Computed values

r2SCAN predicts that the Ce-Co-Cd compound CeCoCd [Cmcm] has an EFG tensor eigenvalue Vzz for Co of -8.26 ×10²¹ V/m², an electric field gradient asymmetry η at the cobalt nucleus of 0.46, a Co quadrupolar coupling constant CQ (absolute value) of 83.8 MHz, a highest pure quadrupole resonance frequency of cobalt of 17.6 MHz, an EFG tensor eigenvalue Vzz for Cd of -11.0 ×10²¹ V/m² and an electric field gradient asymmetry η at the cadmium nucleus of 0.05.

r2SCAN+rVV10 predicts that ZrTl2I5Cl [I4mm] has an EFG tensor eigenvalue Vzz for Tl of 1.49 ×10²¹ V/m², an electric field gradient asymmetry η at the thallium nucleus of 0.10, an EFG tensor eigenvalue Vzz for Zr of -7.16 ×10²¹ V/m², an electric field gradient asymmetry η at the zirconium nucleus of 0.00, a Zr quadrupolar coupling constant CQ (absolute value) of 30.5 MHz and a highest pure quadrupole resonance frequency of zirconium of 9.14 MHz.

r2SCAN+rVV10 gives yttrium bismuth selenide (Y5Bi4Se) [I4/m] an EFG tensor eigenvalue Vzz for Bi of -1.24 ×10²¹ V/m², an electric field gradient asymmetry η at the bismuth nucleus of 0.80, a Bi quadrupolar coupling constant CQ (absolute value) of 12.6 MHz, a highest pure quadrupole resonance frequency of bismuth of 1.99 MHz, an EFG tensor eigenvalue Vzz for Se of 1.61 ×10²¹ V/m² and an electric field gradient asymmetry η at the selenium nucleus of 0.00.

r2SCAN+rVV10 gives C15HF11N2O2 [Cmc2_1] an EFG tensor eigenvalue Vzz for H of 2.57 ×10²¹ V/m², an electric field gradient asymmetry η at the hydrogen nucleus of 0.01, a H quadrupolar coupling constant CQ (absolute value) of 0.178 MHz, a highest pure quadrupole resonance frequency of hydrogen of 0.134 MHz, an EFG tensor eigenvalue Vzz for O of -14.9 ×10²¹ V/m² and an electric field gradient asymmetry η at the oxygen nucleus of 0.02.

r2SCAN+U+rVV10 gives ordered Rb0.5Li0.5MnBr3 [C2/c] an EFG tensor eigenvalue Vzz for Rb of -2.85 ×10²¹ V/m², an electric field gradient asymmetry η at the rubidium nucleus of 0.69, a Rb quadrupolar coupling constant CQ (absolute value) of 9.19 MHz, a highest pure quadrupole resonance frequency of rubidium of 4.94 MHz, an EFG tensor eigenvalue Vzz for Li of -0.043 ×10²¹ V/m² and an electric field gradient asymmetry η at the lithium nucleus of 0.80.

r2SCAN gives the Zr-Ni-Bi compound Zr3Ni4Bi4 [I-42m] an EFG tensor eigenvalue Vzz for Ni of -3.10 ×10²¹ V/m², an electric field gradient asymmetry η at the nickel nucleus of 0.17, a Ni quadrupolar coupling constant CQ (absolute value) of 12.1 MHz and a highest pure quadrupole resonance frequency of nickel of 6.10 MHz.

r2SCAN gives PbK2TeO6 [R3] an EFG tensor eigenvalue Vzz for Pb of 13.2 ×10²¹ V/m², an electric field gradient asymmetry η at the lead nucleus of 0.00, an EFG tensor eigenvalue Vzz for Te of 0.80 ×10²¹ V/m² and an electric field gradient asymmetry η at the tellurium nucleus of 0.00.

r2SCAN+U predicts that barium zinc iron oxide (Ba3ZnFe2O9) [P-3m1] has an EFG tensor eigenvalue Vzz for Zn of -0.01 ×10²¹ V/m², an EFG tensor eigenvalue Vzz for Fe of 0.27 ×10²¹ V/m² and an electric field gradient asymmetry η at the iron nucleus of 0.00.

r2SCAN+U gives FeZnP2O7 [P-1] an EFG tensor eigenvalue Vzz for Zn of -4.78 ×10²¹ V/m², an electric field gradient asymmetry η at the zinc nucleus of 0.39, a Zn quadrupolar coupling constant CQ (absolute value) of 14.1 MHz, a highest pure quadrupole resonance frequency of zinc of 4.11 MHz, an EFG tensor eigenvalue Vzz for Fe of 14.9 ×10²¹ V/m² and an electric field gradient asymmetry η at the iron nucleus of 0.54.

r2SCAN predicts that the Sc-Ti compound ScTi5 [C2/c] has an EFG tensor eigenvalue Vzz for Sc of -1.89 ×10²¹ V/m², an electric field gradient asymmetry η at the scandium nucleus of 0.12, a Sc quadrupolar coupling constant CQ (absolute value) of 10.1 MHz and a highest pure quadrupole resonance frequency of scandium of 2.15 MHz.

r2SCAN+rVV10 predicts that rubidium sodium iodide (RbNa5I6) [C2/m] has an EFG tensor eigenvalue Vzz for Rb of 0.55 ×10²¹ V/m², an electric field gradient asymmetry η at the rubidium nucleus of 0.65, a Rb quadrupolar coupling constant CQ (absolute value) of 1.76 MHz and a highest pure quadrupole resonance frequency of rubidium of 0.940 MHz.

r2SCAN gives the Ba-Mg-Ga compound Ba2Mg3Ga2 [C2/m] an EFG tensor eigenvalue Vzz for Ba of 11.7 ×10²¹ V/m², an electric field gradient asymmetry η at the barium nucleus of 0.65, a Ba quadrupolar coupling constant CQ (absolute value) of 66.9 MHz, a highest pure quadrupole resonance frequency of barium of 35.7 MHz, an EFG tensor eigenvalue Vzz for Ga of 3.80 ×10²¹ V/m² and an electric field gradient asymmetry η at the gallium nucleus of 0.10.